When VS2 (R3m) (-1.2% uniaxial strain along [1-100]) is calculated with PBEsol+DMFT, the γ is 10.971 mJ/(mol K²).
When Sc2RhAl (Fm-3m) is calculated with r2SCAN, the energy above the hull (EAH) is 85 meV per atom, the cohesion energy is 4.98 eV/atom, the N(E_F) is 0.51 per eV per atom, the bare electronic specific heat coefficient γ is 4.80 mJ/(mol K²) and the crystallographic density D_x is 5.07 g/cm^3.
When fcc Ca (Fm-3m) is calculated with r2SCAN, the direction-averaged CLTE at 300 K is 18.41 ppm/°C, the mode-averaged Grüneisen parameter at T = 300 K is 1.032, the heat capacity at constant pressure (300 K) is 25.48 J/(mol K) and the absolute entropy at 298.15 K is 42.26 J/(mol K). Experimentally, it has a linear thermal expansion coefficient of 22.4 10⁻⁶/K (300 K), a Grüneisen parameter of 1.16 (from cV/beta extrapolated to 0 K), a heat capacity of 25.31 J/(mol K) (α, fcc, 298 K) and a standard entropy of 9.9 cal/(mol K) (α, 298 K).
When SrPt2CuGa4 (R-3m) is calculated with r2SCAN, the energy above the hull (EAH) is 116 meV per atom, the cohesion energy is 4.12 eV/atom, the N(E_F) is 0.36 per eV per atom, the bare electronic specific heat coefficient γ is 6.80 mJ/(mol K²), the crystallographic density D_x is 9.34 g/cm^3 and the formation energy with SOC is -0.555 eV/atom.
When HfPd5 (Cmmm) is calculated with r²SCAN, harmonic, at constant volume, the r2SCAN harmonic phonon heat capacity at 298 K is 144.0 J/(mol K).
When Ta2WIr (P4/mmm) is calculated with r2SCAN, the energy above the hull (EAH) is 68 meV per atom, the cohesion energy is 8.12 eV/atom, the N(E_F) is 0.57 per eV per atom, the bare electronic specific heat coefficient γ is 5.40 mJ/(mol K²), the crystallographic density D_x is 18.66 g/cm^3 and the formation energy with SOC is -0.375 eV/atom.
When V3Te2 (I4/mmm) is calculated with PBEsol+DMFT, the γ is 11.420 mJ/(mol K²).
When LiAsF6·3H2O (P63mc) is calculated with r²SCAN+rVV10, the isochoric heat capacity C_V at T = 50 K is 54 J/(mol K), the isochoric heat capacity C_V at T = 100 K is 117 J/(mol K), the isochoric heat capacity C_V at T = 200 K is 218 J/(mol K), the isochoric heat capacity C_V at T = 298 K is 270 J/(mol K), the isochoric heat capacity C_V at T = 600 K is 333 J/(mol K) and the isochoric heat capacity C_V at T = 1000 K is 362 J/(mol K).
When L10 CoPt (P4/mmm) is calculated with PBEsol+DMFT, the γ is 36.00 mJ/(mol K²).
We ran r2SCAN on In4Ga5Sn (P4/nmm) and found that its energy above the hull (EAH) is 82 meV per atom, its cohesion energy is 2.62 eV/atom, its N(E_F) is 0.42 per eV per atom, its bare electronic specific heat coefficient γ is 10.0 mJ/(mol K²), its crystallographic density D_x is 6.67 g/cm^3 and its formation energy with SOC is 0.081 eV/atom.
We ran PBEsol on beta1-Cu3Al (Fm-3m) and found that its softest optical mode frequency at q = 0 (negative if unstable) is 161.6 cm-1, its direction-averaged CLTE at 300 K is 16.55 ppm/°C, its mode-averaged Grüneisen parameter at T = 300 K is 2.376, its heat capacity at constant pressure (300 K) is 96.60 J/(mol K) and its absolute entropy at 298.15 K is 131.68 J/(mol K). When Cu3Al (phase not stated) is measured, the heat capacity is 96.4 J/(mol K) (298 K).
When YPd5S (P4/mmm) is calculated with r2SCAN, the energy above the hull (EAH) is 125 meV per atom, the cohesion energy is 4.56 eV/atom, the N(E_F) is 0.56 per eV per atom, the bare electronic specific heat coefficient γ is 9.31 mJ/(mol K²) and the crystallographic density D_x is 9.36 g/cm^3.
When Sr2Pd4PtSn3 (P-4m2) is calculated with r2SCAN, the energy above the hull (EAH) is 80 meV per atom, the cohesion energy is 4.22 eV/atom, the N(E_F) is 0.52 per eV per atom, the bare electronic specific heat coefficient γ is 12.2 mJ/(mol K²), the crystallographic density D_x is 8.60 g/cm^3 and the formation energy with SOC is -0.665 eV/atom.
We ran PBEsol+DMFT on Fe3C (P6322) (-0.75% biaxial strain in the (0001) plane) and found that its γ is 42.52 mJ/(mol K²). Experiment gives unstrained Fe3C (Pnma) a Sommerfeld coefficient of 6.24 mJ/(mol K²).
We ran r2SCAN on BaNiIrGe2 (I-4m2) and found that its energy above the hull (EAH) is 39 meV per atom, its cohesion energy is 4.89 eV/atom, its N(E_F) is 0.48 per eV per atom, its bare electronic specific heat coefficient γ is 5.70 mJ/(mol K²), its crystallographic density D_x is 8.45 g/cm^3 and its formation energy with SOC is -0.566 eV/atom.
When Sr11In7 (Fm-3m) is calculated with r2SCAN, the C_p(300 K) is 459 J/(mol K), the gravimetric heat capacity (T = 300 K) is 0.260 J g⁻¹ K⁻¹ and the electronic specific heat C_el is 7 J/(mol K).